We ran PBEsol on Mg2CrTaN4 [P2/m] and found that its unit cell volume (8 atoms) is 78.44 Å³.
When CdHg₃TeSe₃ [Cm] is calculated with PBEsol, the unit cell volume is 480.3 Å³, the number of formula units Z is 2 and the volume per atom is 30.02 Å³.
We ran WC on AlTaO₄ [I4₁md] and found that its unit cell volume (24 atoms) is 248.1 Å³.
We ran r2SCAN on Mg₃Sn₂S₂Te₃ [R3m] and found that its unit cell volume (hexagonal axes) is 761.5 Å³ and its number of formula units Z is 3.
When MoNi₂Al [P4/mmm] is calculated with WC, the unit cell volume is 49.08 Å³ and the number of atoms in the cell is 4.
When PdCr₂O₆ [Pnnm] is calculated with r2SCAN, the unit cell volume is 184.3 Å³, the number of atoms in the cell is 18 and the volume per atom is 10.24 Å³.
We ran PBEsol on Sc₂IrPd [Cmmm] and found that its unit cell volume (Z = 2) is 134.4 Å³.
When HfTe₂ [P-3m1] is calculated with LDA, the unit cell volume is 82.98 Å³ and the number of atoms in the cell is 3.
When Sr₂Sn₄TeS₅ [C2] is calculated with PBEsol, the unit cell volume (24 atoms) is 630.1 Å³.
When Zr₃S₂Se₄ [C2/m] is calculated with MACE-MPA-0+D3(BJ) (machine-learned potential), the unit cell volume (18 atoms) is 426.7 Å³.
When Ca2SeO [P4/mmm] is calculated with LDA, the unit cell volume is 77.48 Å³, the number of atoms in the cell is 4 and the volume per atom is 19.37 Å³.
When C15 ZrZn₂ [Fd-3m] is calculated with PBEsol, the unit cell volume (Z = 8) is 383.6 Å³ and the volume per atom is 15.98 Å³.